Calculated properties

## Rb2CuCl4 (space group Cmce)
r²SCAN+rVV10 results
first-order pressure coefficient of the electronic gap: -180 meV/GPa
calculated volumetric deformation potential of the energy gap: 3.76 eV
calculated logarithmic volume derivative of the minimum direct bandgap: 4.01 eV
log-log slope of magnetic moment versus volume: 0.12
bulk modulus: 20.9 GPa

## La3AgO6 (space group P2/m)
DFT-r2SCAN results
first-order pressure coefficient of the electronic gap: 20.9 meV/GPa
calculated volumetric deformation potential of the energy gap: -2.37 eV
calculated logarithmic volume derivative of the minimum direct bandgap: -2.47 eV
bulk modulus: 113 GPa

## K2CdCr2O8·2H2O (space group P-1)
DFT-r2SCAN results
first-order pressure coefficient of the electronic gap: -9.3 meV/GPa
calculated volumetric deformation potential of the energy gap: 0.31 eV
calculated logarithmic volume derivative of the minimum direct bandgap: -0.08 eV
bulk modulus: 33.8 GPa

## KCrO3Cl (space group P21/c)
DFT-r2SCAN results
first-order pressure coefficient of the electronic gap: -27.9 meV/GPa
calculated volumetric deformation potential of the energy gap: 0.42 eV
calculated logarithmic volume derivative of the minimum direct bandgap: 0.49 eV
bulk modulus: 14.9 GPa

## zinc-blende CoO
r²SCAN+U results
first-order pressure coefficient of the electronic gap: 1.7 meV/GPa
calculated volumetric deformation potential of the energy gap: -0.24 eV
calculated logarithmic volume derivative of the minimum direct bandgap: -0.44 eV
log-log slope of magnetic moment versus volume: 0.21
bulk modulus: 144 GPa
experiment: CoO (cubic, Fm-3m): bulk modulus = 185 GPa (polycrystal, 293 K)

## NiRhTaO₆ (space group P4₂nm, no. 102)
r²SCAN+U results
first-order pressure coefficient of the electronic gap: -13.1 meV/GPa
calculated volumetric deformation potential of the energy gap: 2.65 eV
calculated logarithmic volume derivative of the minimum direct bandgap: 2.36 eV
log-log slope of magnetic moment versus volume: 0.76
bulk modulus: 203 GPa

## InB3O6 (space group C2)
DFT-r2SCAN results
first-order pressure coefficient of the electronic gap: 66.7 meV/GPa
calculated volumetric deformation potential of the energy gap: -5.12 eV
calculated logarithmic volume derivative of the minimum direct bandgap: -6.43 eV
bulk modulus: 76.7 GPa

## CH₃N₅OZn (space group Pbcm, no. 57)
r²SCAN+rVV10 results
first-order pressure coefficient of the electronic gap: -82.3 meV/GPa
calculated volumetric deformation potential of the energy gap: 3.09 eV
calculated logarithmic volume derivative of the minimum direct bandgap: 3.09 eV
bulk modulus: 37.6 GPa

## Rb6Te2O9 (space group C2/c)
DFT-r2SCAN results
first-order pressure coefficient of the electronic gap: 27.1 meV/GPa
calculated volumetric deformation potential of the energy gap: -0.82 eV
calculated logarithmic volume derivative of the minimum direct bandgap: -0.82 eV
bulk modulus: 30.3 GPa

## PbSbF₇ (space group P-1, no. 2)
r²SCAN+rVV10 results
first-order pressure coefficient of the electronic gap: -73.1 meV/GPa
calculated volumetric deformation potential of the energy gap: 2.83 eV
calculated logarithmic volume derivative of the minimum direct bandgap: 2.73 eV
bulk modulus: 38.7 GPa

## LiBiF₆ (space group R-3, no. 148)
DFT-r2SCAN results
first-order pressure coefficient of the electronic gap: -11.7 meV/GPa
calculated volumetric deformation potential of the energy gap: 0.21 eV
calculated logarithmic volume derivative of the minimum direct bandgap: -0.17 eV
bulk modulus: 18.1 GPa

## AgBiSCl2 (space group Cmcm)
DFT-r2SCAN results
first-order pressure coefficient of the electronic gap: 27.7 meV/GPa
calculated volumetric deformation potential of the energy gap: -1.08 eV
calculated logarithmic volume derivative of the minimum direct bandgap: -1.08 eV
bulk modulus: 39.1 GPa

## C18H30O2 (space group P-1)
r²SCAN+rVV10 results
first-order pressure coefficient of the electronic gap: -71.6 meV/GPa
calculated volumetric deformation potential of the energy gap: 0.83 eV
calculated logarithmic volume derivative of the minimum direct bandgap: 0.88 eV
bulk modulus: 11.6 GPa

## Mg3NF3 (space group Pm-3m)
DFT-r2SCAN results
first-order pressure coefficient of the electronic gap: 55.0 meV/GPa
calculated volumetric deformation potential of the energy gap: -6.57 eV
calculated logarithmic volume derivative of the minimum direct bandgap: -6.57 eV
bulk modulus: 120 GPa

## Ba2TiSe4 (space group P21/m)
r²SCAN+rVV10 results
first-order pressure coefficient of the electronic gap: -44.3 meV/GPa
calculated volumetric deformation potential of the energy gap: 1.28 eV
calculated logarithmic volume derivative of the minimum direct bandgap: 0.90 eV
bulk modulus: 28.9 GPa

## Y₂GeS₅ (space group P2₁/c, no. 14)
DFT-r2SCAN results
first-order pressure coefficient of the electronic gap: -16.1 meV/GPa
calculated volumetric deformation potential of the energy gap: 1.06 eV
calculated logarithmic volume derivative of the minimum direct bandgap: 0.16 eV
bulk modulus: 65.5 GPa

## HgVF₆ (space group R-3, no. 148)
DFT-r2SCAN results
first-order pressure coefficient of the electronic gap: -20.8 meV/GPa
calculated volumetric deformation potential of the energy gap: 0.45 eV
calculated logarithmic volume derivative of the minimum direct bandgap: 0.26 eV
log-log slope of magnetic moment versus volume: 0.05
bulk modulus: 21.5 GPa

## Ba₂HfVO₆ (space group I4/mmm, no. 139)
r²SCAN+U results
first-order pressure coefficient of the electronic gap: -16.1 meV/GPa
calculated volumetric deformation potential of the energy gap: 2.73 eV
calculated logarithmic volume derivative of the minimum direct bandgap: 2.73 eV
log-log slope of magnetic moment versus volume: 0.63
bulk modulus: 170 GPa

## K₂SbO₂(PO₄) (space group Pnma, no. 62)
DFT-r2SCAN results
first-order pressure coefficient of the electronic gap: 73.6 meV/GPa
calculated volumetric deformation potential of the energy gap: -3.03 eV
calculated logarithmic volume derivative of the minimum direct bandgap: -3.03 eV
bulk modulus: 41.2 GPa

## MoOF₃ (space group Cm, no. 8)
r²SCAN+U+rVV10 results
first-order pressure coefficient of the electronic gap: -55.4 meV/GPa
calculated volumetric deformation potential of the energy gap: 2.23 eV
calculated logarithmic volume derivative of the minimum direct bandgap: 1.52 eV
log-log slope of magnetic moment versus volume: 0.01
bulk modulus: 40.2 GPa

## BaIn₂Te₄ (space group Cccm, no. 66)
r²SCAN+rVV10 results
first-order pressure coefficient of the electronic gap: -51.5 meV/GPa
calculated volumetric deformation potential of the energy gap: 1.21 eV
calculated logarithmic volume derivative of the minimum direct bandgap: 0.63 eV
bulk modulus: 23.5 GPa

## MnBPO₄(OH)₂ (space group P3₂21, no. 154)
r²SCAN+U results
first-order pressure coefficient of the electronic gap: 5.4 meV/GPa
calculated volumetric deformation potential of the energy gap: -0.48 eV
log-log slope of magnetic moment versus volume: 0.04
bulk modulus: 88.8 GPa

## Bi₂Sb₂Te₃Se₃ (space group R3m, no. 160)
r²SCAN+rVV10 results
first-order pressure coefficient of the electronic gap: -84.9 meV/GPa
calculated volumetric deformation potential of the energy gap: 2.48 eV
calculated logarithmic volume derivative of the minimum direct bandgap: 2.48 eV
bulk modulus: 29.2 GPa

## CsNaTiF₆ (space group Pbcm, no. 57)
DFT-r2SCAN results
first-order pressure coefficient of the electronic gap: 21.9 meV/GPa
calculated volumetric deformation potential of the energy gap: -0.68 eV
calculated logarithmic volume derivative of the minimum direct bandgap: -0.73 eV
bulk modulus: 31.3 GPa